First-principles data

r2SCAN meta-GGA run on H1 Na1 Se1 in Ama2, #40 finished: volume of the conventional unit cell (Z = 4) = 302.0 Å³
PBEsol+D3 run on Mg2SSe in P3m1 finished: conventional cell volume = 194.1 Å³, number of formula units Z = 2
DFT (PBEsol) run on Cu4 Ni1 in R3̄m, #166 finished: cell volume (hexagonal axes) = 166.6 Å³, number of atoms in the cell = 15
r2SCAN meta-GGA run on Ir1 O4 Sr1 in P2₁/c, #14 finished: volume of the unit cell (Z = 4) = 352.6 Å³, volume per atom = 14.69 Å³
PET-OMat-S (machine-learned potential) run on Fe3PtN in Pm-3m finished: unit-cell volume (5 atoms) = 57.54 Å³
r2SCAN+D3(BJ) run on Bi1 P1 Te3 in C2/m, #12 finished: unit cell volume = 627.0 Å³, number of atoms in the cell = 20, volume per atom = 31.35 Å³
MACE-MPA-0 (machine-learned potential) run on Cd1 Mn1 Te2 in Cm, #8 finished: unit cell volume = 279.4 Å³, number of formula units Z = 2
r2SCAN+D3(BJ) run on As1 P3 Te6 in Cm, #8 finished: volume of the conventional unit cell = 539.4 Å³, number of atoms in the cell = 20, volume per atom = 26.97 Å³
r2SCAN+rVV10 run on rock-salt SnTe finished: conventional cell volume (Z = 4) = 253.4 Å³
r2SCAN meta-GGA run on Ba1 O5 Si2 in Cmce, #64 finished: volume of the unit cell = 715.5 Å³, number of atoms in the cell = 64
rVV10 run on cubic NbN finished: unit-cell volume = 90.73 Å³, number of atoms in the cell = 8
DFT-LDA run on As1 Ga1 In1 N1 in R3m, #160 finished: unit cell volume (hexagonal axes) = 219.1 Å³, number of atoms in the cell = 12
PET-MAD-S 1.6 (machine-learned potential) run on B3 Ga2 N5 in Cm, #8 finished: unit-cell volume (Z = 2) = 156.3 Å³
rigid-ion Morse (force field) run on SnGeO4 in Cmmm finished: unit cell volume = 127.6 Å³, number of formula units Z = 2
PET-MAD-S 1.6 (machine-learned potential) run on Bi1 Ge1 Sc1 Te4 in I4̄m2, #119 finished: conventional cell volume = 449.0 Å³, number of formula units Z = 2
r2SCAN meta-GGA run on Nb5 Si4 in P6₃/mcm, #193 finished: cell volume = 282.1 Å³, number of atoms in the cell = 18
r2SCAN meta-GGA run on BaFeF4 in Cmc21 finished: unit cell volume = 362.9 Å³, number of atoms in the cell = 24
HISS run on L12 FePd₃ (remark: doubtful: the run may have ended in a false, metastable or unconverged electronic or spin state) finished: unit cell volume (Z = 1) = 57.84 Å³
SevenNet-0 (machine-learned potential) run on CeOS in F-43m finished: unit cell volume = 221.6 Å³, number of formula units Z = 4
GFN1-xTB (tight binding) run on Nb1 S2 Se2 W1 in P3m1, #156 finished: cell volume V (Z = 1) = 105.5 Å³
RPBE run on Cu1 N3 in I4₁/a, #88 finished: unit-cell volume (Z = 8) = 957.8 Å³
r2SCAN meta-GGA run on Au2 Ba1 Pt3 in P6/mmm, #191 finished: volume of the unit cell = 121.9 Å³, number of formula units Z = 1
r2SCAN meta-GGA run on Cs2HgF4 in I4/mmm finished: conventional cell volume (14 atoms) = 313.0 Å³
r2SCAN0 run on pyrochlore Nd₂Zr₂O₇ finished: conventional cell volume = 1213 Å³, number of atoms in the cell = 88